Simulation summary

| crystal | symmetry | system | functional | remark | result |
|---|---|---|---|---|---|
| Rb2TiSeS2 | P-1 | - | HSE06 | - | calculated band-gap energy 2.4 eV |
| Ta2NbB2 | Cmmm | (021) surface | r²SCAN | - | specific surface energy 3.4 J/m² |
| Ga2Pd3La2 | Cmcm | - | r²SCAN | - | elastic stiffness constant C44 13.8 GPa; elastic stiffness constant C55 49.7 GPa; elastic stiffness constant C66 2.2 GPa |
| LiSrN | I4mm | - | PET-OMAD-S+D3(BJ) (machine-learned potential) | without LO-TO splitting | highest optical phonon frequency at Γ 579 cm^-1 |
| Au5Pt | Cmmm | - | r²SCAN | - | Pt 5d projected DOS at the Fermi level (states/eV per Pt atom) 0.33; Au 5d projected DOS at the Fermi level (states/eV per Au atom) 0.10 |
| a-Al0.5Y0.38Zr0.12O1.56 | - | - | r²SCAN+rVV10 | a learned potential made the glass | harmonic c_V at 500 K 0.669 J/(g K); harmonic c_V at 600 K 0.696 J/(g K) |
| CuRu | P4/nmm | - | HSE06 | - | average DOS within approximately ±0.2 eV of the Fermi level 0.644 states/eV per atom; mean Fermi velocity ⟨v_F⟩ 5.263 10⁵ m/s |
| MnC2O6 | P2_1/c | at 300 K | r²SCAN+U | - | κ-weighted median phonon group velocity for transport along the least conductive direction 2.2 km/s; median relaxation time τ of the heat carriers in the most thermally resistive direction 12 ps |